Simulation summary

| compound | space group | case | method | remark | result |
|---|---|---|---|---|---|
| AgRu(SO4)2 | C2/m | 300 K | DFT (r2SCAN) | - | median speed of heat-carrying phonons 2.2 km/s |
| CaV0.25Rh0.75O3 | Pnma | substitutionally disordered alloy | r²SCAN+U | - | mean abs. μ_spin in Rh spheres 0.35 μ_B; mean abs. μ_spin in O spheres 0.06 μ_B |
| InSiSe3 | P-31m | selenium-site arsenic | r²SCAN+rVV10 with HSE06 band edges | - | (3+/+) thermodynamic transition level above the valence band edge 0.59 eV; (3+/+) thermodynamic transition level below the conduction band edge 1.04 eV; (0/−) thermodynamic transition level above the valence band edge 0.81 eV; (0/−) thermodynamic transition level below the conduction band edge 0.83 eV |
| CuGe2P3 | Cc | - | r²SCAN shifted to the HSE06 gap | - | theoretical blueshift of the absorption onset from the bandgap 0.58 eV; energy at which direct absorption first reaches 10 per micrometre 1.88 eV; 589 nm absorption coefficient due to k-conserving transitions 25 per μm; ideal solar conversion efficiency of a 0.5 micron thick PV cell without phonon-assisted absorption 13.2 % |
| InVO3 | P6_3mc | - | r²SCAN+U | the magnetic order is undecided | maximum local magnetic moment 1.48 μ_B; saturation magnetisation μ_0M_s 0.39 T; energetic preference for ferromagnetism over the lowest-lying alternative ordering 0.0 meV per magnetic atom |
| lead(II) selenite (PbSeO3) | P2_1/m | - | r²SCAN+rVV10 | - | average on-site force constant of Pb 75 N/m; average on-site force constant of Se 552 N/m; average on-site force constant of O 197 N/m |
| Ba6Sn2Ge | P-62m | 119Sn Mössbauer parameters | DFT (r2SCAN) | - | Sn Mössbauer shift δ (w.r.t. CaSnO3 or SnO2) 1.92 mm/s; electric quadrupole splitting at the tin nucleus -0.42 mm/s; electric field gradient Vzz at Sn 5.01 ×10²¹ V/m²; EFG asymmetry parameter η at the Sn site 0.00 |
| Sr2CuZnGa2 | Ibam | - | DFT (r2SCAN) | - | avg. Bader vol. (Sr) 22.2 Å³; avg. Bader vol. (Cu) 17.9 Å³; avg. Bader vol. (Zn) 19.0 Å³; avg. Bader vol. (Ga) 30.9 Å³ |